First-principles data

Formula, Symmetry, Theory, Remark, Total magnetic moment per formula unit [Bohr magnetons]
rhombohedral LiOsO3, R-3, DFT-r2SCAN, -, 3.0
tetragonal RuFe2Co, P4/mmm, DFT-PBE, another spin order may be lower, 8.12
rhombohedral Ti2FeCo3GaGe, R3m, DFT-r2SCAN, -, 0.00
monoclinic Tl2RuW3O12, C2/m, DFT-r2SCAN, -, 0.00
tetragonal Co2TeO6, P4_2/mnm, DFT-r2SCAN, -, 0.00
tetragonal Mg5TeSe4, I4/mmm, DFT-r2SCAN, -, 0.00
tetragonal BaAcSbO4, I4mm, DFT-r2SCAN, -, 0.00
rhombohedral Re4As6Se3, R3m, DFT-r2SCAN, -, 0.00
tetragonal La5Ge3N, P4/ncc, DFT-PBEsol, -, 0.00
rhombohedral EuOCl, R-3m, LDA (VWN), -, 6.0
tetragonal Ba2ZnSi2O7, P-42_1m, DFT-r2SCAN, -, 0.00
tetragonal LiNiInF6, P4_2nm, r2SCAN+U, -, 0.00